DFT results

The (10-11) surface of Al2(SeO3)3 (P63/m) (ending in half a plane of O over Se) was studied in DFT (r2SCAN), where its calculated gap at face equals 5.07 eV.

Within hybrid DFT (HSE06), InSnSb2 (R-3m) is found to have a lowest optical phonon at the zone centre (negative if imaginary) of 79.32 cm⁻¹.

Within DFT (r2SCAN), KCdAsF6 (P312) is found to have an electron density of states mass of 13 m_e, an effective density of conduction states at 300 K of 1.1e+21 per cm³, a distance to the next conduction band of 0.50 eV, a hole mass of 12 m_e, a hole density of states mass of 20 m_e and an effective density of valence states at 300 K of 2.2e+21 per cm³.

Within MACE-MPA-0 (machine-learned potential), CuInSiSe4 (I-4) is found to have a lowest optical phonon at the zone centre (negative if imaginary) of 60.00 cm⁻¹.

SrPtPb6 (P4/mmm) was studied in MACE-MPA-0 (machine-learned potential) (remark: without LO-TO splitting), where its top optical phonon equals 85 cm⁻¹.

Within r2SCANh, SrCa7In16O32 (P-43m) is found to have a volume of 14.3 Å³ per atom.

Within DFT (r2SCAN), YAl (Cmcm) is found to have an absorption of a small sphere in water (400 to 700 nm) of 23 μm²/μm³ and an absorption of a small sphere in water (700 to 1350 nm) of 7.2 μm²/μm³.

Within DFT-PBEsol, ordered Sn0.25Si0.25Ge0.5 (P3m1) (under an applied pressure of 4.5 GPa) is found to have a volume of 23.2 Å³ per atom.

A nitrogen dopant on a sulfur site in zinc-blende cadmium(II) sulfide (F-43m) was studied in hybrid DFT (HSE06), where its zero phonon line (electron capture at charge 0) equals 1.46 eV, its relaxation energy (electron capture at charge 0) equals 0.59 eV, its mean phonon energy (electron capture at charge 0) equals 26 meV, its lower bound on the Huang Rhys factor (electron capture at charge 0) equals 22.8, its classical barrier to nonradiative capture (electron capture at charge 0) equals 0.32 eV and its emission peak if radiative (electron capture at charge 0) equals 0.87 eV.

Within PET-OMat-S (machine-learned potential), a neutral cadmium-on-zinc antisite defect in ordered Cd0.5Zn1.5SnO4 (R-3m) (28-site supercell, all Δμ = 0 relative to the elemental phases) is found to have a defect formation energy of 0.85 eV.

SrCa2Ga4 (Immm) (under biaxial strain of +3.6% in the (001) plane) was studied in DFT (r2SCAN), where its lowest optical phonon at the zone centre (negative if imaginary) equals 64.32 cm⁻¹.

LuCuO2 (R-3m) (at a temperature of 600 K) was studied in DFT (r2SCAN), where its lattice thermal conductivity equals 8.3 W/(m K), its isotopically pure lattice thermal conductivity equals 8.3 W/(m K), its lattice thermal conductivity in 100 nm grains equals 5.1 W/(m K), its lattice thermal diffusivity equals 3.1 mm²/s, its isochoric heat capacity equals 2.70 MJ/(m³ K) and its heat capacity weighted anharmonic linewidth percent of frequency equals 3.7.

olivine-type magnesium thioaluminate (at a temperature of 300 K) was studied in DFT (r2SCAN), where its lattice thermal conductivity equals 5.4 W/(m K), its isotopically pure lattice thermal conductivity equals 5.5 W/(m K), its lattice thermal conductivity in 100 nm grains equals 3.8 W/(m K), its lattice thermal diffusivity equals 2.9 mm²/s, its isochoric heat capacity equals 1.85 MJ/(m³ K) and its heat capacity weighted anharmonic linewidth percent of frequency equals 1.4.

Valence-band holes in La2MgPtO6 (R-3) was studied in r2SCAN + spin-orbit coupling, where its Seebeck coefficient at 600 K (doping 1e+18 per cm³) equals 789 μV/K, its Seebeck coefficient at 600 K (doping 1e+19 per cm³) equals 590 μV/K, its Seebeck coefficient at 600 K (doping 1e+20 per cm³) equals 392 μV/K and its Seebeck coefficient at 600 K (doping 1e+21 per cm³) equals 195 μV/K.

Within MS-PBEl, ordered AgSbTe0.5Se0.5 (Pmc21) (1/1 superlattice) (remark: doubtful: it includes the strain energy of another functional's geometry) is found to have an energy of formation of -0.05 eV per atom.

GaAl2Te3 (C2/m) was studied in r2SCAN+rVV10 shifted to the HSE06 gap, where its refractive index at long wavelengths equals 2.81, its electronic permittivity equals 7.87, its refractive index at 589 nm equals 3.17, its birefringence at long wavelengths equals 0.134, its birefringence at 589 nm equals 0.276 and its onset of direct absorption at 1 per μm equals 2.22 eV.

Hf4Ir3Pd (Pm) was studied in DFT (r2SCAN), where its plasma frequency equals 3.33 eV, its rms Fermi velocity equals 3.19 ×10⁵ m/s, its resistivity times mean free path equals 15.7 ×10⁻¹⁶ Ω m², its lowest plasma frequency equals 3.12 eV, its highest plasma frequency equals 3.68 eV and its resistivity times mean free path along best axis equals 12.5 ×10⁻¹⁶ Ω m².

amorphous Si37Ti32Nb31 oxide was studied in r2SCAN+rVV10 (remark: a learned potential made the glass), where its density equals 3.427 g/cm³, its Young's modulus equals 67.801 GPa, its mean coordination of the cations equals 4.781, its mean bond length equals 1.821 Å and its formation energy equals -2.999 eV/atom.

Zn3Te2Se (Cc) was studied in the RPA on formation and cohesion (on r2SCAN's orbitals), where its cohesive energy by the RPA equals 2.38 eV per atom and its formation energy by the RPA equals -0.69 eV per atom.

SrHfP2O8 (C2/m) was studied in SOGGA (remark: doubtful: it includes the strain energy of another functional's geometry), where its energy of formation equals -2.91 eV per atom.

NbIr3 (P63/mmc) was studied in DFT (LDA) (remark: doubtful: it includes the strain energy of another functional's geometry), where its energy of formation equals -0.61 eV per atom.

Within DFT (r2SCAN), Zr2AlC MAX phase (P63/mmc) is found to have a states at the Fermi level of 0.29 per eV per atom.

Within DFT (r2SCAN), a defect pair of a phosphorus dopant on a germanium site and a phosphorus dopant on a germanium site in zinc-blende Si0.5Ge0.5 (F-43m) (ordered alloy phase) (remark: P_Ge–P_Ge can rearrange into a lower defect) is found to have a lowest energy found relative to the nearest pair (charge +2, 5.55 Å apart) of -0.13 eV.

Within DFT (r2SCAN), Y3Ag2 (Pbam) is found to have a resistivity times mean free path along worst axis of 65.3 ×10⁻¹⁶ Ω m².